compound & space group & system & theory & remark & result \\
\hline
Na$_2$Ag$_3$Cd & R$\bar{3}$m & - & r²SCAN & - & g(E$_F$) 0.27 per eV per atom \\
film of amorphous Hf$_{0.9}$Ta$_{0.1}$O$_{1.49}$N$_{0.37}$ on gallium nitride & - & - & r2SCAN with hybrid band edges & a learned potential made the glass & hole tunneling barrier 0.431 eV \\
CaMgAu4Zn2 & R-3m & - & r²SCAN & - & real part of the dielectric function at 633 nm -19; optical dielectric constant (imaginary part, 633 nm) 11 \\
D019 Fe3Sn & P63/mmc & -0.5% uniaxial strain along [1-100] & PBEsol+DMFT & - & maximum long-time d-shell magnetic moment in the paramagnetic phase 1.913 Bohr magnetons; maximum instantaneous local moment of a d shell 2.392 Bohr magnetons \\
Ca$_2$Mg$_{15}$In$_2$ & R$\bar{3}$m & - & r²SCAN & - & resistivity × MFP, worst axis 27.5 ×10⁻¹⁶ Ω m² \\
MoPdPt & Pmmm & - & r²SCAN & - & imaginary dielectric function ε$_2$ (interband only) at 3 eV 31; imaginary dielectric function ε$_2$ (interband only) at 5 eV 7.6 \\
BaTi$_3$Ga$_5$ & C2/m & - & r²SCAN & - & max. atomic moment 0.46 Bohr magnetons; spontaneous magnetization 0.02 T; magnitude of the spin polarization at the Fermi level 5 % \\
Ba4FeTaO8 & Cmmm & (041) surface, ending in BaO over half a plane of Fe and 2 O, from the bulk band edges & r2SCAN+U & - & surface electron affinity 1.13 eV \\
cubic BaZrO3 & Pm-3m & +2% uniaxial strain along [001], other dimensions held & optB88-vdW & - & energy relative to the unstrained structure 5.366 meV per atom; tension-positive uniaxial stress 5.472 GPa \\
Mn$_2$Sb$_3$Te & Pm & - & r²SCAN & - & calculated bandgap energy 0.00 eV \\
VWCr$_{14}$ & Cmmm & - & r²SCAN & - & calculated band gap in the presence of spin-orbit coupling 0.00 eV \\
TiWNi6 & P-6m2 & - & r²SCAN & - & principal EFG component V$_{zz}$ at the Ti site -1.60 ×10²¹ V/m²; EFG asymmetry parameter η at the Ti site 0.00; Ti quadrupolar coupling constant C$_Q$ (absolute value) 9.55 MHz; Ti NQR frequency ν$_{NQR}$ (highest line) 2.05 MHz; principal EFG component V$_{zz}$ at the W site -16.5 ×10²¹ V/m²; EFG asymmetry parameter η at the W site 0.00 \\